cubic Tl$_{2}$TeCl$_{6}$ in Fm$\bar{3}$m by r²SCAN+rVV10 → rate of change of the band gap with pressure -81.5 meV/GPa, calculated volumetric deformation potential of the energy gap 1.86 eV, calculated slope of the minimum direct gap vs. ln(V/V$_{0}$) 1.41 eV, bulk modulus B 22.8 GPa